Calculations on In2Ga2AsP2Sb (P2) (-1% biaxial strain in the (100) plane) with r2SCAN yield a lowest optical phonon at the zone centre (negative if imaginary) of 57.16 cm⁻¹.

With PET-MAD, harmonic, on a structure that the potential relaxed and DFT didn't, we obtain for Ta4AlC3 MAX phase (remark: without LO-TO splitting) a top optical phonon of 643 cm-1. When it is measured, the highest zone-centre phonon is 685 cm⁻¹ (α, highest Raman-active mode, E1g, Raman spectroscopy).

With r2SCAN, we obtain for AgIn(SeO4)2 (C2/m) a bulk modulus of 40 GPa.

With r2SCAN+rVV10, we obtain for Ba6SeS5 (C2/m) (temp. 300 K) a frequency below which heat is carried in 100 nm grains (50%) of 55 cm-1 and a frequency below which heat is carried in 100 nm grains (90%) of 101 cm-1.

Calculations on chalcopyrite ZnSiN2 with r2SCAN shifted to the HSE06 gap yield a refractive index at 589 nm (across c) of 2.18 and a refractive index at 589 nm (along c) of 2.15. In the lab, ZnSiN2 (Pna21) shows a refractive index of 2.18 (film, at 676.4 nm, in the basal plane, TM guided mode, assumed to be n_y) and a refractive index of 2.205 (film, at 676.4 nm, along c, TE max guided mode, assumed to be n_z).

With r2SCAN, we obtain for amorphous SiO2/largely crystalline HfO2 with an oxide layer of 75% Ge and 25% Ti (remark: a learned potential made the glass) a threshold shift of -0.030 V, an added thickness of 2.646 Å and an energy per cation from its crystalline oxide of 0.326 eV.

Calculations on Cs2HfF6 (P-3m1) with HSE06+BSE yield a binding energy of the lowest direct exciton of 3.015 eV, an energy of the lowest bright exciton of 6.709 eV and a refractive index at 589 nm with excitons of 1.615.

With r2SCAN, we obtain for CrRh7 (Fm-3m) an absorption of a small sphere in water (400 to 700 nm) of 8.0 μm²/μm³ and an absorption of a small sphere in water (700 to 1350 nm) of 1.7 μm²/μm³.

Calculations on Hf3TiO8 (R-3m) with PET-OMat-S (machine-learned potential) yield a volume of 10.5 Å³/atom.

With r2SCAN+U, we obtain for Ba2V3O8(OH) (P21/m) an elastic constant (C44) of 38.1 GPa, an elastic constant (C55) of 37.6 GPa, an elastic constant (C66) of 45.9 GPa, an elastic constant (C15) of -11.8 GPa, an elastic constant (C25) of -1.3 GPa and an elastic constant (C35) of -4.3 GPa.

Calculations on Sr3V2O6 (P-1) with r2SCAN+U yield an elastic constant (C24) of -4.3 GPa, an elastic constant (C25) of 11.4 GPa, an elastic constant (C26) of 3.6 GPa, an elastic constant (C34) of 2.2 GPa, an elastic constant (C35) of 7.3 GPa and an elastic constant (C36) of 15.0 GPa.

With HSE06 with spin–orbit coupling, we obtain for hole-type charge carriers in Hf2Pd2AlBi (I-42d) a Seebeck coefficient at 900 K (doping 1e+18 per cm³) of -79 μV/K, a Seebeck coefficient at 900 K (doping 1e+19 per cm³) of 204 μV/K, a Seebeck coefficient at 900 K (doping 1e+20 per cm³) of 331 μV/K and a Seebeck coefficient at 900 K (doping 1e+21 per cm³) of 149 μV/K.

Calculations on La4Ge2Br3Cl (Cm) with r2SCAN+D3(BJ) yield a volume of 32.7 Å³/atom.

With MACE-MPA-0 (machine-learned potential), we obtain for InGa2AlSb4 (I-4) (remark: without LO-TO splitting) a top optical phonon of 278 cm-1.

With r2SCAN+U, we obtain for Li3Mn(CO3)2(O2) (P-1) a density of 2.75 g/cm³ and an energy above competing phases of 119 meV/atom.

Calculations on hole-type charge carriers in WMoSeS3 (P3m1) with r2SCAN with spin–orbit coupling (remark: The undoped crystal's own electrons and holes change the coefficient by 10 μV/K or more up to 10¹⁹ per cm³ at 900 K, and the second set's often at heavier doping and lower temperature too. Those values hang on the gap, and on giving electrons and holes the same relaxation time. r2SCAN usually makes a gap too narrow. HSE06 gives these bands a gap of 1.08 eV) yield a Seebeck coefficient at 900 K (doping 1e+18 per cm³) of 213 μV/K, a Seebeck coefficient at 900 K (doping 1e+19 per cm³) of 421 μV/K, a Seebeck coefficient at 900 K (doping 1e+20 per cm³) of 247 μV/K and a Seebeck coefficient at 900 K (doping 1e+21 per cm³) of 106 μV/K.

With HSE06, we obtain for TiV2 (Fd-3m) a density of states within about 0.2 eV of the Fermi level of 2.048 states/eV per atom, an elastic constant C11 of 98.42 GPa, an elastic constant C12 of 195.2 GPa and an elastic constant C44 of -117.6 GPa.

With r2SCAN+rVV10, we obtain for the (114) surface plane of LiGa3As2Te2 (P-4m2) a surface energy of 0.59 J/m2.

Calculations on Ca2Pt4AlSn3 (P-4m2) with r2SCAN yield an interband ε2 (3 eV) of 6.6 and an interband ε2 (5 eV) of 6.6.

Calculations on CuMn4AlSe8 (F-43m) with r2SCAN yield a mean Bader charge (Cu) of 0.49 e, a mean Bader charge (Mn) of 1.20 e, a mean Bader charge (Al) of 2.20 e and a mean Bader charge (Se) of -0.94 e.

With r2SCAN+U+rVV10, we obtain for LiTlMnI4 (I-4) an electron density of states mass of 2.2 m_e, an effective density of conduction states at 300 K of 8e+19 per cm³, a distance to the next conduction band of its spin of 0.08 eV, a hole mass of 4.3 m_e, a hole density of states mass of 3.1 m_e and an effective density of valence states at 300 K of 1.4e+20 per cm³.

Calculations on NaSrFeF6 (P212121) with r2SCAN+U yield a field gradient Vzz (Na) of 0.68 ×10²¹ V/m², a field gradient's asymmetry (Na) of 0.44, a quadrupole coupling size (Na) of 1.72 MHz, a highest NQR line (Na) of 0.888 MHz, a field gradient Vzz (Sr) of -2.36 ×10²¹ V/m² and a field gradient's asymmetry (Sr) of 0.41.

With r2SCAN with HSE06 band edges, we obtain for the H interstitial (H(i)) in KLi4NbO5 (P-1) (in the growth environment that most promotes this defect) (remark: further charges may be stable) a formation energy with Fermi level at valence band top (charge +1) of -1.64 eV, a formation energy with Fermi level at valence band top (charge 0) of 2.61 eV and a formation energy with Fermi level at valence band top (charge -1) of 6.09 eV.

With r2SCAN+rVV10 with HSE06 band edges, we obtain for a Ni-on-Zr substitution (Ni(Zr)) in 1T-ZrS2 (in the growth environment that most promotes this defect) (remark: further charges may be stable) a formation energy with Fermi level at valence band top (charge 0) of 1.92 eV, a formation energy with Fermi level at valence band top (charge -1) of 2.70 eV and a formation energy with Fermi level at valence band top (charge -2) of 3.59 eV.